{"formula": "SrNiF4", "sg": "Cmc2_1", "xc": "r2SCAN", "B_0 [GPa]": 77}
{"formula": "RbGaBr6", "sg": "P1", "xc": "PBEsol", "B_0 [GPa]": 6}